[r²SCAN+U] KHg2Np3Cl12 (C2/m): energy above hull = 199 meV/atom, density = 3.13 g/cm³
[r²SCAN shifted to the HSE06 gap] NaH4F5 (I41/a): onset of direct absorption at 1 per μm = 10.03 eV, calculated onset above band gap = 0.13 eV, onset of direct absorption at 10 per μm = 10.66 eV, direct absorption at 589 nm = 0.00 per μm, efficiency of an ideal solar cell 0.5 μm thick by direct absorption = 0.0 %
[r2SCAN] Ti2MnPt2CuGa2 (P-4m2): sizes of spin moments (with spin-orbit coupling, Mn) = 3.53 μB
[r2SCAN] Rh2TiGe (I4/mmm): colour CIELAB (L*) = 78, colour CIELAB (a*) = 1, colour CIELAB (b*) = -2, colour CIELAB (C*) = 3
[r2SCAN] NiRhPtZn (I-4m2): states at the Fermi level per eV per atom of its element (Ni 3d) = 0.55, states at the Fermi level per eV per atom of its element (Rh 4d) = 0.68, states at the Fermi level per eV per atom of its element (Pt 5d) = 0.31, states at the Fermi level per eV per atom of its element (Zn 3d) = 0.015
[r2SCAN] MgAgAu2Al2 (P-3m1): formation energy = -0.38 eV/atom
[r²SCAN+U+rVV10 shifted to the HSE06 gap] KCdFeCl5 (C2/c): refractive index at long wavelengths = 1.74, electronic permittivity = 3.03, refractive index at 589 nm = 1.77, birefringence at long wavelengths = 0.025, birefringence at 589 nm = 0.027, Abbe number = 31
[r²SCAN+rVV10] C6H16Cl2P2Sn (P-1): distance to the next valence band = 0.01 eV
[r2SCAN] Nb3WSi2C6 (P3m1): density of states within about 0.4 eV of the Fermi level = 0.407 states/eV per atom
[r²SCAN+rVV10 with HSE06 band edges] lead sulfide (100) on top of cadmium telluride (100): valence offset (film less substrate) = 0.115 eV, conduction offset (film less substrate) = -0.733 eV
[r²SCAN with HSE06 band edges] Mg4Sb2O9 (P-3c1), Mg vacancy, site 4d at 1/3 2/3 0.31: transition level above valence band (-1/-2) = 2.30 eV, transition level below conduction band (-1/-2) = 2.52 eV
[PET-OMAD-S (machine-learned potential)] Ta2CrIr (P4/mmm), biaxial ε∥ = -2.4%, (001) plane: lowest optical phonon at the zone centre (negative if imaginary) = 105.7 cm⁻¹
[r²SCAN + spin-orbit coupling] PbS (Pnma), holes (remark: The undoped crystal's own electrons and holes change the coefficient by 10 μV/K or more up to 10¹⁸ per cm³ at 900 K, and the second set's often at heavier doping and lower temperature too. Those values hang on the gap, and on giving electrons and holes the same relaxation time. r2SCAN usually makes a gap too narrow. HSE06 gives these bands a gap of 1.31 eV): highest power factor over relaxation time (with a coefficient of at least 100 microvolt per K, 300 K) = 10 ×10¹⁰ W/(m K² s)
[r2SCAN] Zr9S2 (I41/amd) (remark: metallic, and in good metals electrons carry most of the heat): bulk over shear modulus = 2.06, longitudinal sound speed = 5.38 km/s, transverse sound speed = 2.92 km/s, mean sound speed = 3.26 km/s, Debye temperature = 351 K, minimum lattice thermal conductivity = 0.82 W/(m K)
[HSE06] 1T-HfS2 (P-3m1), Sc atom occupying a Hf lattice site (Sc_Hf): transition level above valence band (0/-1) = 0.03 eV, transition level below conduction band (0/-1) = 1.83 eV
[r2SCAN] PdTiTeO6 (P-31c), at a temperature of 600 K: median free path (heat carriers) = 23 nm, median speed (heat carriers) = 2.9 km/s, median lifetime (heat carriers) = 7.2 ps